First-principles data

[DFT (r2SCAN)] BaC2 (C2/c): wavenumber of the lowest-lying optical phonon at the Brillouin zone centre (negative if imaginary) = 51.04 1/cm
[DD-RSH-CAM] Lu5GaS9 (P-1), H interstitial: trap level E_t − E_v (−/+) = 2.46 eV, trap depth E_c − E_t (−/+) = 0.84 eV
[r2SCAN+rVV10] Rb4I3Cl (Cmmm): E_hull = 20 meV per atom, cohesive energy per atom = 2.96 eV atom⁻¹, crystallographic density D_x = 3.48 g/cc, SOC-corrected formation energy = -1.823 eV atom⁻¹
[sX-LDA] GaAl2B2N5(010) surface (Imm2), 14.3 Å film: surface electron affinity = 2.1 eV
[DFT (r2SCAN)] CsNaSiH6 (P312): effective mass of electrons in the (001) plane = 0.48 m_e, m_e*[001] = 0.44 m_e
[DFT (r2SCAN)] MoIr5 (P-62m): average volume of molybdenum atoms by Bader partitioning = 11.6 Å³, average volume of iridium atoms by Bader partitioning = 14.9 Å³
[r2SCAN+rVV10] Ba4SrBr10 (I4/m): electric field gradient V_zz at Ba = 0.51 ×10²¹ V/m², Ba-site field-gradient asymmetry parameter = 0.84, unsigned quadrupole coupling constant (QCC) of Ba = 2.89 MHz, highest pure quadrupole resonance frequency of barium = 1.61 MHz, electric field gradient V_zz at Sr = 0.01 ×10²¹ V/m², Sr-site field-gradient asymmetry parameter = 0.00
[DFT (r2SCAN)] CePtH (Cmcm): nearest-neighbour Ce–H distance = 2.36 Å, first-neighbor distance r(Pt–Pt) = 2.73 Å
[r2SCAN+rVV10] Cs2LaNpSe4 (P-3m1): net magnetization = 0.17 T
[DFT (r2SCAN)] Sr2CaRh4As3 (P-4m2): average net Bader charge per Sr atom = 1.37 e, average net Bader charge per Ca atom = 1.25 e, average net Bader charge per Rh atom = -0.60 e, average net Bader charge per As atom = -0.52 e
[r2SCAN+rVV10] AgBeAlTe3 (C2221): magnetic moment per atom = 0.0 μB/atom
[BEEF-vdW] MoPt3S8 (C2/m) (remark: doubtful: it includes the strain energy of another functional's geometry): formation energy per atom = -0.3 eV atom⁻¹